{"formula": "C7H5BrN2", "sg": "P21/c", "xc": "r²SCAN+rVV10", "shear modulus [GPa]": 5.1, "elastic modulus (E) [GPa]": 13.4, "Poisson ratio (ν)": 0.30, "density ρ [g cm⁻³]": 2.01, "B [GPa]": 11.1, "A^U": 5.6}
{"formula": "RaMnO2Br", "sg": "Cmcm", "xc": "r²SCAN+U", "formation energy per atom [eV atom⁻¹]": -2.41}